| formula | space group | theory | result |
|---|---|---|---|
| Cu₃Ni₂ | I4/mmm | PET-OMAD-S (machine-learned potential) | volume of the conventional unit cell 108.5 Å³; number of atoms in the cell 10 |
| BaSr2CaO4 | Cmmm | r2SCAN | volume of the conventional unit cell 275.9 Å³; number of formula units Z 2 |
| Au5Ge | R32 | PBEsol | volume of the conventional unit cell (hexagonal axes, 18 atoms) 307.8 Å³ |
| HfSiC₂ | P6̄m2 | r2SCAN+rVV10 | volume of the conventional unit cell 51.98 Å³; number of atoms in the cell 4 |
| Al₂Pt₃Sc | P6₃/mmc | r2SCAN | volume of the conventional unit cell 191.3 Å³; number of formula units Z 2 |
| Rh₅V₂Si | Pbam | r2SCAN | volume of the conventional unit cell (16 atoms) 213.3 Å³; volume per atom 13.33 Å³ |
| LaTi2O5 | Pmmn | r2SCAN | volume of the conventional unit cell 215.7 Å³; number of formula units Z 2 |
| V₆Hf₃LaSr₈O₂₇ | P3̄1m | r2SCAN | volume of the conventional unit cell (Z = 1) 549.0 Å³; volume per atom 12.20 Å³ |